{"compound": "Ba2ZnSeO6", "space_group": "Fm-3m, #225", "method": "DFT-r2SCAN", "volume of the unit cell (Z = 4) [Å³]": 507.3}
{"compound": "La5Si2O12", "space_group": "C2/m, #12", "method": "DFT-r2SCAN", "unit cell volume [Å³]": 545.3, "number of formula units Z": 2, "volume per atom [Å³]": 14.35}
{"compound": "chromium(II) chloride (CrCl2)", "space_group": "Immm, #71", "method": "r²SCAN+U+rVV10", "cell volume V [Å³]": 145.9, "number of formula units Z": 2, "volume per atom [Å³]": 24.31}
{"compound": "WOCl4", "space_group": "I4", "method": "BLYP", "unit cell volume (12 atoms) [Å³]": 879.7}
{"compound": "GaInO3", "space_group": "Cm, #8", "method": "DFT-PBE", "cell volume V (Z = 4) [Å³]": 250.7, "volume per atom [Å³]": 12.53}
{"compound": "Pt2TiS6", "space_group": "C2/m, #12", "method": "r²SCAN+rVV10", "cell volume (Z = 2) [Å³]": 356.4}
{"compound": "Nb3NiSi3", "space_group": "C2/m", "method": "DFT-PBEsol", "unit cell volume [Å³]": 401.8, "number of formula units Z": 4, "volume per atom [Å³]": 14.35}
{"compound": "orthorhombic ruthenium diboride", "method": "vdW-DF3-opt1", "cell volume (6 atoms) [Å³]": 53.70}
{"compound": "KNa2SbBr6", "space_group": "R3, #146", "method": "r²SCAN+rVV10", "conventional cell volume (hexagonal axes) [Å³]": 969.0, "number of formula units Z": 3}
{"compound": "VPtS4", "space_group": "C2/m, #12", "method": "PBE+D3(BJ)", "unit-cell volume [Å³]": 207.8, "number of formula units Z": 2}
{"compound": "Sr2BiSbO6", "space_group": "R-3, #148", "method": "MACE-MPA-0 (machine-learned potential)", "volume of the unit cell (hexagonal axes, Z = 3) [Å³]": 459.3}
{"compound": "pyrite-type palladium diselenide", "method": "SevenNet-l3i5 (machine-learned potential)", "volume of the unit cell (Z = 4) [Å³]": 246.3, "volume per atom [Å³]": 20.52}
{"compound": "MnCoIr2", "space_group": "P4/mmm, #123", "method": "DFT-r2SCAN", "unit cell volume [Å³]": 941.8, "number of formula units Z": 18, "volume per atom [Å³]": 13.08}
{"compound": "BaAgO2", "space_group": "P4/mmm", "method": "DFT-r2SCAN", "cell volume (Z = 1) [Å³]": 66.96}
{"compound": "Ta3Cr2", "space_group": "I4/mmm, #139", "method": "SevenNet-l3i5 (machine-learned potential)", "volume of the unit cell [Å³]": 155.8, "number of formula units Z": 2, "volume per atom [Å³]": 15.58}
{"compound": "Zr6Al3CN2", "space_group": "C2/m, #12", "method": "DFT-PBEsol", "unit-cell volume (Z = 2) [Å³]": 392.0, "volume per atom [Å³]": 16.33}
{"compound": "ZnAlAsS", "space_group": "R3m, #160", "method": "DFT-HSE06", "cell volume (hexagonal axes) [Å³]": 258.0, "number of formula units Z": 3}
{"compound": "MgCdHgTe3", "space_group": "C2221, #20", "method": "SG4", "unit cell volume (Z = 4) [Å³]": 815.8}
{"compound": "KMgP", "space_group": "P4/nmm, #129", "method": "PET-MAD-S 1.6 (machine-learned potential)", "unit cell volume (Z = 2) [Å³]": 149.8, "volume per atom [Å³]": 24.97}
{"compound": "Ca2OS", "space_group": "R-3m, #166", "method": "MS1", "unit cell volume (hexagonal axes, 12 atoms) [Å³]": 222.9, "volume per atom [Å³]": 18.58}
{"compound": "CeNp3O8", "space_group": "Cmmm", "method": "DFT-r2SCAN", "unit-cell volume (Z = 2) [Å³]": 319.9}
{"compound": "tungsten carbide (WC)", "space_group": "P63mc, #186", "method": "DFT-PBE", "unit cell volume [Å³]": 50.69, "number of formula units Z": 2}
{"compound": "Ba2CuZn", "space_group": "R3m, #160", "method": "DFT-HSE06", "volume of the conventional unit cell (hexagonal axes, 12 atoms) [Å³]": 470.4}
{"compound": "face-centered cubic molybdenum", "method": "DFT-PBEsol", "unit cell volume [Å³]": 62.33, "number of atoms in the cell": 4}